DFT results

formula & space group & theory & V spin moment [μB] \\
\hline
NaV2O4 & C2/c & vdW-DF-cx & 0.00 \\